Calculated properties

F1 S2 Sb1 Sr1 in P1̄, oxygen-on-fluorine substitution (OF), site multiplicity 2, Wyckoff letter i, coordinates 0.5, 0.25, 1.0
functional: DFT-HSE06
double donor level (2+/+) above Ev: 0.16 eV
double donor level (2+/+) below Ec: 1.90 eV